DFT results

crystal & symmetry & case & theory & remark & result \\
\hline
ScSbSe$_3$ & P2$_1$/m & +2% uniaxial strain along [100], other dimensions held & r²SCAN+D3(BJ) & - & lowest optical phonon at the zone centre (negative if imaginary) 51.10 cm⁻¹ \\
Sr$_2$Cu$_7$Al$_{12}$ & P-3 & - & r²SCAN & - & nearest neighbours (Cu–Al) 2.47 Å; nearest neighbours (Sr–Cu) 3.18 Å \\
K$_4$PbF$_6$ & R-3c & F 1s XPS peak, reference: LiF, in space group 225 & r²SCAN & - & binding energy shift 0.73 eV; initial state part of the shift 1.78 eV; screening part of the shift -1.05 eV \\
CaIr$_6$Ge$_3$Si & P-6m2 & - & r²SCAN & - & shear modulus 103 GPa; Young's modulus 268 GPa; Poisson ratio 0.30; density 14.1 g/cm³; hydrostatic bulk modulus 228 GPa; universal anisotropy index 0.03 \\
Mn$_6$Ga$_2$N & P4/mmm & - & r²SCAN & - & interband ε2 (3 eV) 15; interband ε2 (5 eV) 8.4 \\
TiSnSe2 & R-3m & - & r²SCAN & - & mean Bader basin volume (Ti) 9.7 Å³; mean Bader basin volume (Sn) 31.6 Å³; mean Bader basin volume (Se) 27.7 Å³ \\
K$_3$MoO$_3$(PO$_4$) & C2/m & - & r²SCAN with spin–orbit coupling & - & r2SCAN gap with the coupling 3.70 eV \\
TiSn$_2$O$_6$ & P4$_2$/mnm & - & r²SCAN & - & static dielectric constant 23.3 \\
LaScSb$_2$ & R-3m & - & r²SCAN+rVV10 & - & states at Fermi level with spin-orbit coupling 0.14 per eV per atom \\
Ga$_5$Al$_3$P$_6$As$_2$ & Cm & - & r²SCAN & - & hole mass (harmonic mean over directions) 0.259 m_e \\
VTe$_2$ & P-3m1 & - & BEEF-vdW & doubtful: it relaxed to a cell whose proportions differ from the given one's by over 8% & lowest optical phonon at the zone centre (negative if imaginary) 95.69 cm⁻¹ \\
Y3SiTe2 & C2/c & - & r²SCAN+rVV10 & - & electrons per atom (filled shells, Y 4d) 2.1; band centre from the Fermi level (filled shells, Y 4d) -3.10 eV; electrons per atom (filled shells, Si 3p) 3.3; band centre from the Fermi level (filled shells, Si 3p) -1.94 eV; electrons per atom (filled shells, Te 5s) 1.6; band centre from the Fermi level (filled shells, Te 5s) -12.52 eV \\
Ca$_2$ZnO$_3$ & Cmc2$_1$ & Al-for-Zn substitution & HSE06 & - & transition level above valence band (+1/0) 4.00 eV; transition level below conduction band (+1/0) 0.07 eV \\
ScNb$_2$Mg & P4/mmm & - & HSE06 & - & elastic constant C33 148.3 GPa; elastic constant C44 78.35 GPa; Poisson's ratio (Hill average) 0.300 \\
Ba$_2$IrPdGa$_6$ & R-3m & - & r²SCAN & - & unscreened plasma energy of free electrons 2.53 eV; least unscreened plasma energy over polarisations 2.45 eV; lowest plasmon 11.95 eV; sunlight absorbed by an opaque piece 44 %; daylight through a 10 nm film 23 %; width of hyperbolic range 0.00 eV \\
crystalline ZrN electrode on HfO$_2$, interfacial oxygen 4.5 nm⁻² & - & - & r²SCAN & a learned potential made the glass; this method failed its lab check & effective work function 4.157 eV \\
Ni (111) bonded to CdF$_2$ (110) (fluorite type) & - & - & r²SCAN+rVV10 with HSE06 band edges & - & electron barrier 0.57 eV \\
Mg$_2$Ti$_3$O$_8$ & P6$_3$mc & interstitial Mg, in the growth that favours it most & r²SCAN with HSE06 band edges & further charges may be stable & formation energy with Fermi level in mid gap -2.39 eV \\
Ca$_2$Pd$_3$PtSi$_4$ & P-4m2 & - & r²SCAN & - & shear modulus 35.6 GPa; Young's modulus 96.8 GPa; Poisson ratio 0.36; density 6.74 g/cm³; hydrostatic bulk modulus 115 GPa; universal anisotropy index 1.2 \\
RhPt$_4$(110) & I4/m & top layer Pt, then Pt, Pt and Pt & r²SCAN & - & work function 5.27 eV \\
YPt$_2$Si$_2$ & I4/mmm & - & r²SCAN & - & permittivity at 633 nm (ε1) -2.7; permittivity at 633 nm (ε2) 12 \\
K$_2$Sn$_2$O$_3$ & R32 & - & r²SCAN+rVV10 & - & net magnetic moment 0.00 μB/atom \\
Sc$_3$RuAg$_2$ & P4/mmm & +1% uniaxial strain along [001] & PBEsol & - & density of states within about 0.2 eV of the Fermi level 0.708 states/eV per atom; energy relative to the unstrained cell 0.564 meV/atom; uniaxial stress, positive in tension 0.787 GPa \\
Sc$_2$IrCo & Fm-3m & neutral vacant Sc site, 32-atom cell, from the pure elements & HSE06 & doubtful: it includes the strain energy of another functional's geometry & formation energy 4.74 eV \\
CuScSi$_2$O$_6$ & R32 & - & r²SCAN & - & formation energy -2.51 eV/atom \\
Fm-3m CdO (100) with a Pm-3n V$_3$Ge (100) overlayer & - & - & r²SCAN+rVV10 with HSE06 band edges & this method failed a lab check: a barrier's change between two metals on one substrate & electron barrier -1.58 eV; hole barrier 2.46 eV \\
Sr$_2$Bi$_2$O$_7$ & Imma & vacant O site, site 8h at 0 0.09 0.27, in equilibrium with the phases into which the crystal would decompose & r²SCAN with HSE06 band edges & - & formation energy with Fermi level in mid gap -0.45 eV \\
CdZn4SSe4 & I-4m2 & - & r²SCAN+rVV10 & - & formation energy -0.83 eV/atom \\
BaRuInGa$_2$ & P4/mmm & - & r²SCAN & - & states at the Fermi level per eV per atom of its element (Ba 5d) 1.05; states at the Fermi level per eV per atom of its element (Ru 4d) 0.79; states at the Fermi level per eV per atom of its element (In 5s) 0.004; states at the Fermi level per eV per atom of its element (In 5p) 0.33; states at the Fermi level per eV per atom of its element (Ga 4s) 0.006; states at the Fermi level per eV per atom of its element (Ga 4p) 0.24 \\
TcIBr$_3$ & Cc & - & r²SCAN+rVV10 & - & computed band gap 1.15 eV \\
WF3 & C2/m & +1.6% biaxial strain in the (001) plane & r²SCAN+rVV10 & - & lowest optical phonon at the zone centre (negative if imaginary) 182.4 cm⁻¹ \\
NaS & P-1 & - & LDA & - & computed smallest direct gap 1.603 eV \\